r²SCAN, at 300 K with vibrations predicts that LaPdP (P6₃/mmc) has a r2SCAN volume at 300 K including vibrational effects of 21.36 A^3/atom.